Computed values

Rb2Li4UO6 [P-3m1]; MACE-MPA-0 (machine-learned potential); unit cell volume (Z = 1) 190.7 Å³
Y2SI [R-3m, No. 166]; r²SCAN; unit cell volume (hexagonal axes, 12 atoms) 311.8 Å³
La2As [I4/mmm, No. 139]; PBE; unit cell volume 347.4 Å³; number of formula units Z 4
CaMg4Au2 [P42/mnm, No. 136]; r²SCAN; unit cell volume (Z = 2) 306.9 Å³
Ga4BP4Sb [R3m]; PBEsol; unit cell volume (hexagonal axes) 594.6 Å³; number of formula units Z 3
ZrTiPdIn [P4mm, No. 99]; r²SCAN+SOC; unit cell volume 74.50 Å³; number of formula units Z 1
YIrAl4Si2 [P4/mmm, No. 123]; r²SCAN; unit cell volume (Z = 1) 141.3 Å³; volume per atom 17.67 Å³
Ru2NiGeSi2 [P4/mmm, No. 123]; r²SCAN; unit cell volume (6 atoms) 74.06 Å³
Ca4SeS3 [Cmmm, No. 65]; r²SCAN+rVV10; unit cell volume 377.1 Å³; number of formula units Z 2; volume per atom 23.57 Å³
WC-type NbN [P-6m2]; SCAN; unit cell volume (Z = 1) 21.55 Å³
m-hafnium oxide; MACE-MPA-0+D3(BJ) (machine-learned potential); unit cell volume 138.8 Å³; number of atoms in the cell 12
MgPdAs [F-43m, No. 216]; r²SCAN; unit cell volume 220.0 Å³; number of atoms in the cell 12